Calculated properties

At the DFT-r2SCAN level, Ni5Al3 [Cmmm] shows a cell volume V (Z = 2) of 181.4 Å³.
According to MACE-MPA-0 (machine-learned potential), hafnium germanate [I41/a] has a cell volume V of 253.2 Å³ and a number of atoms in the cell of 24.